## LiPoO₂Br(010) surface (space group P2₁/m, monoclinic), 6.1 Å thick film
HSEsol results
CBM depth below vacuum: 3.0 eV

## Sr₂Ru₂As₂N (space group C2/m, monoclinic), 99Ru Mössbauer spectrum
DFT-r2SCAN results
δ(Ru) relative to metallic Ru: -0.34 mm/s
e²qQ for Ru: 0.18 mm/s
EFG V_zz (Ru): 2.36 ×10²¹ V/m²
Ru quadrupolar asymmetry parameter η_Q: 0.65

## Li₂ZrSe₂S (space group Immm, orthorhombic)
DFT-HSE06 results
calculated smallest direct band-gap energy E_g,dir: 1.75 eV
calculated band gap with SOC: 1.24 eV

## Ba₂NF (space group Fd-3m, cubic)
DFT-HSE06 results
calculated smallest direct band-gap energy E_g,dir: 1.74 eV
calculated band gap with SOC: 1.73 eV